Computed values

Within DFT (r2SCAN), tetragonal SrIr2Si2 in I4/mmm is found to have a cohesive energy of 6.03 eV atom⁻¹, an electronic density of states at the Fermi level N(E_F) of 0.24 per eV per atom, an unrenormalised electronic heat capacity coefficient of 2.85 mJ/(mol K²), a density of 9.84 g/cm^3 and an energy of formation including the spin-orbit interaction of -0.938 eV atom⁻¹. Within DFT (r2SCAN), tetragonal HfAuGa2 in P4/mmm is found to have a cohesive energy of 4.32 eV atom⁻¹, an electronic density of states at the Fermi level N(E_F) of 0.32 per eV per atom, an unrenormalised electronic heat capacity coefficient of 3.00 mJ/(mol K²), a density of 12.47 g/cm^3 and an energy of formation including the spin-orbit interaction of -0.466 eV atom⁻¹. LiCe3Pa3S8 in R-3m was studied in DFT (r2SCAN), where its cohesive energy equals 5.76 eV atom⁻¹, its electronic density of states at the Fermi level N(E_F) equals 0.36 per eV per atom, its unrenormalised electronic heat capacity coefficient equals 12.6 mJ/(mol K²), its density equals 6.40 g/cm^3 and its energy of formation including the spin-orbit interaction equals -2.022 eV atom⁻¹. monoclinic Sc7HfZr4 in P2/m was studied in DFT (r2SCAN), where its cohesive energy equals 4.74 eV atom⁻¹, its electronic density of states at the Fermi level N(E_F) equals 1.09 per eV per atom, its unrenormalised electronic heat capacity coefficient equals 30.7 mJ/(mol K²), its density equals 5.06 g/cm^3 and its energy of formation including the spin-orbit interaction equals 0.032 eV atom⁻¹. Within r2SCAN+rVV10, hexagonal Ra3MnN3 in P63/m is found to have a cohesive energy of 4.00 eV atom⁻¹, an electronic density of states at the Fermi level N(E_F) of 0.27 per eV per atom, an unrenormalised electronic heat capacity coefficient of 4.48 mJ/(mol K²), a density of 7.57 g/cm^3 and an energy of formation including the spin-orbit interaction of -0.734 eV atom⁻¹. monoclinic V2W2Al in C2/m was studied in DFT (r2SCAN), where its cohesive energy equals 5.89 eV atom⁻¹, its electronic density of states at the Fermi level N(E_F) equals 0.57 per eV per atom, its unrenormalised electronic heat capacity coefficient equals 6.75 mJ/(mol K²), its density equals 11.2 g/cm^3 and its energy of formation including the spin-orbit interaction equals -0.103 eV atom⁻¹. Within DFT (r2SCAN), PuMgNi2As2 in P-3m1 is found to have a cohesive energy of 4.08 eV atom⁻¹, an electronic density of states at the Fermi level N(E_F) of 0.74 per eV per atom, an unrenormalised electronic heat capacity coefficient of 10.38 mJ/(mol K²), a density of 9.01 g/cm^3 and an energy of formation including the spin-orbit interaction of -0.738 eV atom⁻¹. rhombohedral Pu2Rh3As in R-3m was studied in DFT (r2SCAN), where its cohesive energy equals 5.10 eV atom⁻¹, its electronic density of states at the Fermi level N(E_F) equals 0.86 per eV per atom, its unrenormalised electronic heat capacity coefficient equals 12.18 mJ/(mol K²), its density equals 13.68 g/cm^3 and its energy of formation including the spin-orbit interaction equals -0.837 eV atom⁻¹. tetragonal YCrIn5 in P4/mmm was studied in DFT (r2SCAN), where its cohesive energy equals 3.09 eV atom⁻¹, its electronic density of states at the Fermi level N(E_F) equals 0.37 per eV per atom, its unrenormalised electronic heat capacity coefficient equals 6.09 mJ/(mol K²) and its density equals 7.10 g/cm^3. cubic NpIn7 in Fm-3m was studied in DFT (r2SCAN), where its cohesive energy equals 2.81 eV atom⁻¹, its electronic density of states at the Fermi level N(E_F) equals 0.53 per eV per atom, its unrenormalised electronic heat capacity coefficient equals 10.00 mJ/(mol K²), its density equals 8.32 g/cm^3 and its energy of formation including the spin-orbit interaction equals -0.153 eV atom⁻¹. Within DFT (r2SCAN), orthorhombic TlRa2Ca3Cu4O11 in Pmm2 is found to have a cohesive energy of 4.61 eV atom⁻¹, an electronic density of states at the Fermi level N(E_F) of 0.17 per eV per atom, an unrenormalised electronic heat capacity coefficient of 8.4 mJ/(mol K²), a density of 6.98 g/cm^3 and an energy of formation including the spin-orbit interaction of -1.845 eV atom⁻¹. Within DFT (r2SCAN), tetragonal Cr3CoRh4 in I4/mmm is found to have a cohesive energy of 4.73 eV atom⁻¹, an electronic density of states at the Fermi level N(E_F) of 0.83 per eV per atom, an unrenormalised electronic heat capacity coefficient of 15.60 mJ/(mol K²) and a density of 9.81 g/cm^3. Within DFT (r2SCAN), monoclinic Yb2AmNbO6 in Pc is found to have a cohesive energy of 6.27 eV atom⁻¹, an electronic density of states at the Fermi level N(E_F) of 0.78 per eV per atom, an unrenormalised electronic heat capacity coefficient of 18.4 mJ/(mol K²), a density of 9.68 g/cm^3 and an energy of formation including the spin-orbit interaction of -3.293 eV atom⁻¹. rhombohedral V3Mn2Al2 in R-3m was studied in DFT (r2SCAN), where its cohesive energy equals 4.27 eV atom⁻¹, its electronic density of states at the Fermi level N(E_F) equals 0.22 per eV per atom, its unrenormalised electronic heat capacity coefficient equals 3.64 mJ/(mol K²) and its density equals 5.51 g/cm^3. Within r2SCAN+rVV10, monoclinic Ta4MoSe10 in Cm is found to have a cohesive energy of 5.33 eV atom⁻¹, an electronic density of states at the Fermi level N(E_F) of 0.20 per eV per atom, an unrenormalised electronic heat capacity coefficient of 7.2 mJ/(mol K²), a density of 8.14 g/cm^3 and an energy of formation including the spin-orbit interaction of -0.902 eV atom⁻¹. Within DFT (r2SCAN), Ti2Mn3Al in P4/mmm is found to have a cohesive energy of 3.99 eV atom⁻¹, an electronic density of states at the Fermi level N(E_F) of 0.76 per eV per atom, an unrenormalised electronic heat capacity coefficient of 10.68 mJ/(mol K²) and a density of 5.45 g/cm^3.